Simulation summary

- F6 Fr2 K1 La1 (space group Fm-3m): r2SCAN shifted to the HSE06 gap photon energy hν at the 10 per micron onset of direct absorption 9.10 eV, α at 589 nm (direct transitions only) 0.00 per μm, ideal solar cell efficiency for a 0.5 μm thick absorber with direct absorption only 0.0 %
- K4 Np3 O12 Sr1 (space group Im-3m): r2SCAN shifted to the HSE06 gap photon energy hν at the 10 per micron onset of direct absorption 4.51 eV, α at 589 nm (direct transitions only) 0.00 per μm, ideal solar cell efficiency for a 0.5 μm thick absorber with direct absorption only 0.0 %